According to optB88-vdW, tetragonal InAu2Sb in P4/mmm has a volume of the unit cell of 96.13 Å³ and a number of formula units Z of 1.

At the rSCAN level, tetragonal CsLiTe in P4/nmm shows a conventional cell volume of 214.7 Å³ and a number of atoms in the cell of 6.

At the r2SCAN meta-GGA level, ScS in P63/mmc shows a unit cell volume of 71.48 Å³ and a number of formula units Z of 2.

According to HSEsol, triclinic CuNi7S16 in P-1 has a conventional cell volume of 364.1 Å³, a number of formula units Z of 1 and a volume per atom of 15.17 Å³.

According to DFT (PBEsol), hexagonal TaPbSe2 in P-6m2 has a volume of the conventional unit cell (Z = 1) of 94.65 Å³ and a volume per atom of 23.66 Å³.

At the MACE-MPA-0 (machine-learned potential) level, tetragonal Ta3Ni in P4/mmm shows a unit cell volume of 65.47 Å³ and a number of atoms in the cell of 4.

At the r²SCAN+D3(BJ) level, monoclinic LiScI4 in P2/m shows a cell volume V (Z = 1) of 206.4 Å³.

At the r2SCAN meta-GGA level, ScMg4Au5 in P4/mmm shows a unit cell volume of 179.0 Å³ and a number of formula units Z of 1.

According to r2SCAN meta-GGA, B2 VRu in Pm-3m has a unit cell volume (Z = 1) of 26.74 Å³ and a volume per atom of 13.37 Å³.

At the HSE06 hybrid DFT level, orthorhombic Ta5Nb4 in Fmmm shows a unit cell volume (36 atoms) of 647.6 Å³.

According to r2SCAN meta-GGA, AcNi2Al5 in Immm has a conventional cell volume of 282.1 Å³, a number of atoms in the cell of 16 and a volume per atom of 17.63 Å³.

According to DFT (PBEsol), hexagonal LiS in P6_3/mmc has a volume of the unit cell (8 atoms) of 128.1 Å³ and a volume per atom of 16.01 Å³.

According to r²SCAN+SOC, orthorhombic Zn3Cd2In2S8 in F222 has a cell volume V of 1389 Å³ and a number of formula units Z of 4.

According to r2SCAN meta-GGA, monoclinic Pb6S2SeTe3 in C2/m has a cell volume of 745.1 Å³ and a number of atoms in the cell of 24.

According to HSE06 hybrid DFT, tetragonal BaMg2AgZn in I4mm has a unit cell volume of 270.3 Å³ and a number of formula units Z of 2.

According to r2SCAN meta-GGA, orthorhombic MgNiAl4 in Cmcm has a unit cell volume of 389.5 Å³ and a number of atoms in the cell of 24.

According to vdW-DF2, tetragonal SrMgZrPt2 in I-4m2 has a volume of the conventional unit cell of 246.6 Å³, a number of atoms in the cell of 10 and a volume per atom of 24.66 Å³.

At the r2SCAN meta-GGA level, orthorhombic Sc2VPO8 in Amm2 shows a unit cell volume (Z = 2) of 298.2 Å³.

At the DFT-LDA level, monoclinic Cr2Pd3Pt5 in Pm (remark: not the ground state; doubtful) shows a conventional cell volume (Z = 1) of 138.6 Å³.

At the DFT-LDA level, trigonal ScInN2 in P3m1 shows a unit-cell volume of 56.97 Å³, a number of formula units Z of 1 and a volume per atom of 14.24 Å³.

At the r²SCAN+rVV10 level, orthorhombic CdNb2O6 in Pbcn shows a unit-cell volume (Z = 4) of 443.9 Å³.

According to r²SCAN+rVV10, RbNbOBr2Cl2 in C2 has a cell volume of 377.9 Å³ and a number of formula units Z of 2.

According to AM05, tetragonal Ba4Zn in I4/mmm has a volume of the conventional unit cell (10 atoms) of 418.4 Å³.

According to DFT (PBEsol), rhombohedral Cd4ZnSSe4 in R3m has a cell volume (hexagonal axes, 30 atoms) of 787.0 Å³.